Calculated properties

F8 K1 Np1 Rb2 [I-4m2] by r2SCAN+U -> electrons per atom (filled shells, Np 5f) 3.3, band centre from the valence band top (filled shells, Np 5f) -1.35 eV, electrons per atom (filled shells, F 2p) 5.5, band centre from the valence band top (filled shells, F 2p) -2.24 eV
As2 In1 Te3 Y6 [C2/m] by r2SCAN+rVV10 -> colour CIELAB (L*) 60, colour CIELAB (a*) 2, colour CIELAB (b*) -4, colour CIELAB (C*) 4
Ag1 Cs2 I3 [Pnma] by r2SCAN+rVV10 -> rms displacement at 298 K (Cs, a) 0.182 Å, rms displacement at 298 K (Cs, b) 0.193 Å, rms displacement at 298 K (Cs, c) 0.188 Å, rms displacement at 298 K (Ag, a) 0.203 Å, rms displacement at 298 K (Ag, b) 0.208 Å, rms displacement at 298 K (Ag, c) 0.203 Å
In2 Sb2 Se3 Te3 [P1], sheet, 1 layer by rVV10 -> cleavage energy 0.4 J/m2
C9H12CuN2O7 [P-1] by r2SCAN+rVV10 -> magnetisation 0.041 T
Co1 Ir2 O8 Ru1 [Cmmm] by r2SCAN+U -> net moment 0.0 μB/atom
Br6 Na3 Pu1 [R3] by r2SCAN+rVV10 -> net moment 0.5 μB/atom
C10H16BrN2O2S4Sb [P-1] by r2SCAN+rVV10 -> mean Bader charge (N) -1.27 e, mean Bader charge (H) 0.06 e, mean Bader charge (Sb) 1.33 e, mean Bader charge (C) 0.38 e, mean Bader charge (O) -1.12 e, mean Bader charge (S) -0.15 e
Cs2UO2Cl4 [C2/m] by r2SCAN+rVV10 -> mean Bader basin volume (Cs) 36.4 Å³, mean Bader basin volume (U) 16.1 Å³, mean Bader basin volume (O) 18.8 Å³, mean Bader basin volume (Cl) 32.1 Å³
Cu1 Ir2 Zn8 [Immm] by DFT-r2SCAN -> resistivity times mean free path along worst axis 17.9 ×10⁻¹⁶ Ω m²
Cl5 K3 Zn1 [I4/mcm] by r2SCAN+rVV10 -> mean Bader charge (K) 0.87 e, mean Bader charge (Zn) 1.16 e, mean Bader charge (Cl) -0.75 e
Ca2Au4Zn3Sn [P-4m2] by DFT-r2SCAN -> unscreened plasma energy of free electrons 4.88 eV, least unscreened plasma energy over polarisations 3.75 eV, lowest plasmon 10.35 eV, plasmonic quality −ε1/ε2 at 633 nm 0.91, sunlight absorbed by an opaque piece 27 %, daylight through a 10 nm film 28 %
LaCu2Ga3 [P6/mmm] by DFT-r2SCAN -> reflectance (450 nm) 55 %, reflectance (550 nm) 60 %, reflectance (633 nm) 65 %, reflectance (650 nm) 66 %
As1 Lu1 Pd1 [P-62m] by DFT-r2SCAN -> shear modulus 51.7 GPa, Young's modulus 136 GPa, Poisson ratio 0.31, density 10.7 g/cm³, hydrostatic bulk modulus 119 GPa, universal anisotropy index 0.14
F6 Tl2 V1 [Immm] by r2SCAN+U -> electron density of states mass 4.7 m_e, effective density of conduction states at 300 K 2.5e+20 per cm³, distance to the next conduction band of its spin 0.01 eV, distance to the conduction bottom of the other spin 0.72 eV, hole mass 8.5 m_e, hole density of states mass 12 m_e
Ca2AuP [R3m] by DFT-PBEsol -> shear modulus (Hill average) 18.95 GPa, Young's modulus (Hill average) 49.45 GPa, elastic constant C11 70.23 GPa, elastic constant C12 32.20 GPa, elastic constant C13 28.97 GPa
Cu2AlBSe4 [Ama2] by PET-OMat-S (machine-learned potential) (remark: without LO-TO splitting) -> top optical phonon 629 cm-1
CsRb4F5 [C2/m], (010) surface, 4.0 Å film by DFT-PBEsol -> surface electron affinity 0.9 eV
Pd1 Pt1 Zr2 [Pmn2_1] by DFT-r2SCAN -> energy of formation -0.9 eV/atom
Rb2BaSrCl6 [P21/c] by r2SCAN+rVV10 -> nearest neighbours (Sr–Cl) 2.87 Å, nearest neighbours (Ba–Cl) 3.03 Å, nearest neighbours (Rb–Cl) 3.24 Å
Al2 Ba1 Cu5 [Immm] by DFT-r2SCAN -> width of hyperbolic range 0.00 eV, mean interband ε2 from 800 to 2500 nm 48
C2 Li1 O2 [C2/m], nitrogen substituting for oxygen (N(O)), site 4h at 0 0.26 0.5 by DFT-HSE06 -> transition level above valence band (0/-1) 2.46 eV, transition level below conduction band (0/-1) 1.24 eV
Al13 Pd2 [P-1] by DFT-r2SCAN -> energy of formation -0.2 eV/atom
Al1 Ba2 Ge2 [Ibam] by DFT-r2SCAN -> states at the Fermi level 0.52 per eV per atom